Calculated properties

crystal & symmetry & system & method & absorption coefficient α at λ = 193 nm from the HSE06 band structure [per μm] & electronic dielectric constant ε$_{∞}$ (HSE06, IPA) \\
\hline
ZnS2 & Pa-3 & wavelength: 193 & HSE06 with independent particles & 112.50 & 6.61 \\